Q: What does r2SCAN meta-GGA give for BaCaTi2N4 (space group P4mm, No. 99) (remark: signs depend on the cell's orientation)?
A: The electro-optic coefficient r51 is -1.15 pm/V, the electro-optic coefficient r13 is -0.80 pm/V and the electro-optic coefficient r33 is 0.11 pm/V.

Q: What does r²SCAN+D3(BJ) give for 1T-hafnium diselenide (space group P-3m1, No. 164) (-0.8% uniaxial strain along [1-100])?
A: The minimum optical phonon frequency ω_min at the Γ point (imaginary modes negative) is 104.3 cm^-1.

Task: estimate the r²SCAN+rVV10 result for MgCdZn2S4 (space group I-42m, No. 121).
Answer: density ρ 3.84 g/cm^3, decomposition energy ΔEd (compound minus competing phases) 31 meV atom⁻¹ and cohesive energy (E_coh) 3.42 eV atom⁻¹

Task: estimate the r2SCAN meta-GGA result for InAl5As6 (space group C2, No. 5).
Answer: calculated largest spacing between adjacent energy levels near the Fermi level 1.814 eV and calculated occupied-unoccupied gap 1.814 eV

Q: What does r²SCAN+rVV10 give for PaOTe (space group P4/nmm, No. 129)?
A: The mean imaginary dielectric constant ε₂ due to interband transitions at wavelengths of 800 to 2500 nm is 8.6.

Q: What does r2SCAN meta-GGA give for Ba4Bi3FeO12 (space group Im-3m)?
A: The mean-field critical temperature is 328 K, the ΘCW is 328 K and the magnon bandwidth is 92 meV.

Q: What does r2SCAN meta-GGA give for La2MgAu3Al4 (space group P-4m2, No. 115)?
A: The magnitude of e²qQ/h at the Mg site is 6.22 MHz and the highest nuclear quadrupole resonance frequency of magnesium is 1.87 MHz.

Task: estimate the r2SCAN meta-GGA result for the 193Ir Mössbauer parameters of BaIr2Sn2 (space group P4/nmm, No. 129).
Answer: ⟨δ⟩ relative to Ir metal -0.21 mm/s